{"formula": "AgCsCu2S2", "sg": "C2/m, no. 12", "xc": "r2SCAN+rVV10 shifted to the HSE06 gap", "refractive index at long wavelengths": 2.19, "electronic permittivity": 4.79, "refractive index at 589 nm": 2.35, "birefringence at long wavelengths": 0.219, "birefringence at 589 nm": 0.361, "Abbe number": 8.0}
{"formula": "Rb2MgNpS4", "sg": "P2/m", "xc": "r2SCAN+rVV10", "largest spin moment within a sphere [μB]": 2.92}
{"formula": "Ba2O4Th", "sg": "Pbca, no. 61", "xc": "r2SCAN", "mean surface energy of the equilibrium shape [J/m²]": 0.70, "share of the equilibrium shape on its main form of face [%]": 36, "flatness of the equilibrium shape": 1.145, "elongation of the equilibrium shape": 1.05, "sphericity of the equilibrium shape": 0.88, "formation energy of a 5 nm particle [eV per atom]": -3.252}
{"formula": "CdMgTe2", "sg": "Pmn2_1, no. 31", "case": "magnesium vacancy, in the growth regime where the defect forms most readily", "xc": "r2SCAN+rVV10 with HSE06 band edges", "remark": "further charges may be stable", "formation energy with Fermi level in mid gap [eV]": 1.25}
{"formula": "CuPaSe3", "sg": "Cmcm, no. 63", "xc": "HSE06", "calculated band gap [eV]": 0.57}
{"formula": "ClGeI2", "sg": "C2/m, no. 12", "xc": "r2SCAN+rVV10", "volume [Å³ per atom]": 38.5}
{"formula": "CaGa2MoO6", "sg": "C2/c, no. 15", "xc": "r2SCAN+U", "quadrupole coupling size (Ga) [MHz]": 18.9, "highest NQR line (Ga) [MHz]": 10.4, "field gradient Vzz (Mo) [×10²¹ V/m²]": 16.0, "field gradient's asymmetry (Mo)": 0.11, "quadrupole coupling size (Mo) [MHz]": 8.51, "highest NQR line (Mo) [MHz]": 2.55}
{"formula": "rock salt PoSr", "xc": "r2SCAN", "density [g/cm³]": 6.11, "energy above competing phases [meV/atom]": -370, "cohesive energy [eV/atom]": 3.76, "lab value": "density 6.3 g/cm³ (halite type)"}
{"formula": "Hf4Ni4BiSb3", "sg": "Pmm2", "xc": "HSE06+D3(BJ)", "remark": "doubtful: it includes the strain energy of another functional's geometry", "energy relative to the Fmm2 order [meV/atom]": -0.241}
{"formula": "monoclinic Ga2S3", "sg": "Cc", "xc": "r2SCAN", "refractive indices for light polarised (at θ = 67° from z and φ = 0° from x)": 2.307, "refractive indices for light polarised (along b)": 2.338, "refractive indices for light polarised (at θ = 23° from z and φ = 180° from x)": 2.367}
{"formula": "cubic O3Sc2", "sg": "Ia-3, no. 206", "case": "substitutional phosphorus impurity at the oxygen site", "xc": "HSE06", "remark": "further charges may be stable", "transition level above valence band (+3/+1) [eV]": 2.55, "transition level below conduction band (+3/+1) [eV]": 3.17, "transition level above valence band (+1/-1) [eV]": 3.63, "transition level below conduction band (+1/-1) [eV]": 2.08}
{"formula": "B2GaInSb4", "sg": "P1, no. 1", "xc": "MACE-MPA-0 (machine-learned potential)", "formation energy [eV per atom]": 0.26}
{"formula": "Au3Zn", "sg": "R-3m", "case": "Pt substituting for Au (next to 9 Au and 3 Zn), 3.7% Pt", "xc": "PBEsol", "density of states within about 0.4 eV of the Fermi level [states/eV per atom]": 0.292}
{"formula": "O9Sr3Ti2V", "sg": "C2/m, no. 12", "xc": "r2SCAN+U", "electron density of states mass [m_e]": 2.0, "effective density of conduction states at 300 K [per cm³]": 6.9e+19, "distance to the next conduction band of its spin [eV]": 0.04, "hole mass [m_e]": 3.2, "hole density of states mass [m_e]": 5.0, "effective density of valence states at 300 K [per cm³]": 2.8e+20}
{"formula": "NiIrSn2", "sg": "Pnnm", "xc": "r2SCAN", "states at the Fermi level [per eV per atom]": 0.42}
{"formula": "BaY2PtO5", "sg": "P4/mbm", "xc": "r2SCAN", "energy above hull [meV/atom]": 8, "cohesive energy [eV/atom]": 6.31, "density [g/cm³]": 7.78, "formation energy with spin-orbit coupling [eV/atom]": -2.954}
{"formula": "GeLaPt2Si", "sg": "P4/nmm, no. 129", "xc": "r2SCAN", "calculated band gap with spin-orbit coupling [eV]": 0.00}
{"formula": "As3BiGa4", "sg": "Amm2, no. 38", "xc": "r2SCAN+SOC", "remark": "The undoped crystal's own electrons and holes change the coefficient by 10 μV/K or more up to 10¹⁹ per cm³ at 300 K, up to 10²⁰ at 600 K and up to 10²⁰ at 900 K, and the second set's often at heavier doping and lower temperature too. Those values, of which some even have their sign reversed, hang on the overlap, and on giving electrons and holes the same relaxation time. r2SCAN can close a real gap. HSE06 gives these bands a gap of 0.04 eV", "undoped Seebeck coefficient with scattering by density of states (300 K) [μV/K]": -42, "undoped Seebeck coefficient with scattering by density of states (600 K) [μV/K]": -35, "undoped Seebeck coefficient with scattering by density of states (900 K) [μV/K]": -39}
{"formula": "AlMg3Rh4", "sg": "Im-3m, no. 229", "xc": "PBEsol", "calculated band gap [eV]": 0.00}
{"formula": "Sr2Ag", "sg": "I4/mcm", "xc": "r2SCAN", "states at the Fermi level per eV per atom of its element (Sr 4d)": 0.83, "states at the Fermi level per eV per atom of its element (Ag 4d)": 0.026}
{"formula": "doubly ordered perovskite NaNiO6WY", "xc": "r2SCAN+U", "energy above hull [meV/atom]": 8, "density [g/cm³]": 6.60}
{"formula": "Al4Ir3La2Pt (100)", "sg": "P-4m2, no. 115", "case": "LaIr2Al2 termination above LaIrPtAl2 and, on the other side, LaIrPtAl2 termination above LaIr2Al2", "xc": "r2SCAN", "mean surface energy [J/m²]": 1.52, "mean tensile surface stress averaged over directions [N/m]": 1.9}
{"formula": "LaCuAl2Ga", "sg": "I4mm", "case": "+1.5% biaxial strain in the (001) plane", "xc": "r2SCAN", "volume [Å³ per atom]": 19.6}
{"formula": "GaRuO4", "sg": "P21/c", "case": "at 300 K", "xc": "r2SCAN", "lattice thermal conductivity within one 100 nm grain (a) [W/(m K)]": 10, "lattice thermal conductivity within one 100 nm grain (b) [W/(m K)]": 9.4, "lattice thermal conductivity within one 100 nm grain (c) [W/(m K)]": 10}